{"formula": "ordered Sc₀.₇₅Al₀.₂₅N", "sg": "#139", "xc": "r2SCAN", "softest optical mode frequency at q = 0 (negative if unstable) [cm⁻¹]": -92.83}
{"formula": "Al2BiAs", "sg": "I-42d", "xc": "HSE06 with spin–orbit coupling", "σ/τ at zero doping and T = 600 K [×10¹⁸ per Ω m s]": 7.5e-05, "σ/τ at zero doping and T = 900 K [×10¹⁸ per Ω m s]": 0.0058}
{"formula": "TaBiO₄", "sg": "#30", "case": "valence-band holes", "xc": "HSE06 with spin–orbit coupling", "max. power factor/τ (T = 300 K) [×10¹⁰ W/(m K² s)]": 19, "max. power factor/τ (T = 600 K) [×10¹⁰ W/(m K² s)]": 30, "max. power factor/τ (T = 900 K) [×10¹⁰ W/(m K² s)]": 33}
{"formula": "FeAgF₅", "sg": "#15", "xc": "r2SCANh", "calculated bandgap [eV]": 2.39}
{"formula": "IrRuW₂", "sg": "#139", "xc": "PBEsol", "ρ(300 K) [μΩ·cm]": 10.3}
{"formula": "SnC2N2Se2", "sg": "P-1", "xc": "r2SCAN+rVV10", "density [g/cm³]": 3.702, "mean nearest-neighbour distance [Å]": 1.490, "a [Å]": 5.017, "b [Å]": 5.806, "avg. 1NN shell distance (Se site) [Å]": 1.776}
{"formula": "Ga₂BaGeSe₆", "sg": "#1", "case": "n-type conduction", "xc": "HSE06 with spin–orbit coupling", "300 K Seebeck coefficient when doped to 1e+18 carriers per cubic centimeter [μV/K]": -596, "300 K Seebeck coefficient when doped to 1e+19 carriers per cubic centimeter [μV/K]": -398, "300 K Seebeck coefficient when doped to 1e+20 carriers per cubic centimeter [μV/K]": -207, "300 K Seebeck coefficient when doped to 1e+21 carriers per cubic centimeter [μV/K]": -61}
{"formula": "wurtzite BP", "sg": "P63mc", "measured": "BP (adamantine, F-43m): band gap 2.0 eV (300 K)", "xc": "HSE06", "calculated bandgap [eV]": 1.69}
{"formula": "Na4EuGe2Te6", "sg": "C2", "xc": "r2SCAN+rVV10", "occupation n_5s per Te atom": 1.7, "centroid of the occupied Te 5s PDOS (E_VBM = 0) [eV]": -11.40, "occupation n_5p per Te atom": 4.7, "centroid of the occupied Te 5p PDOS (E_VBM = 0) [eV]": -2.74}
{"formula": "ordered Ba₃.₅Ca₀.₅IrO₆", "sg": "#155", "xc": "r2SCAN", "electron effective mass in the ab plane [m₀]": 4.7, "electron m* (∥ c) [m₀]": 6.6}
{"formula": "V₂SnS₅Te", "sg": "#156", "case": "+0.5% biaxial strain in the (0001) plane", "xc": "r2SCAN+D3(BJ)", "(0001) out-of-plane strain [%]": -0.337}
{"formula": "cubic Mg₂Si(110)/orthorhombic Ba₂ZnAs₂(010) stack", "xc": "r2SCAN+rVV10", "ideal work of separation (W_sep) [J/m^2]": 0.659, "shortest film–substrate distance [Å]": 2.80, "interface dipole Δ [eV]": 1.74}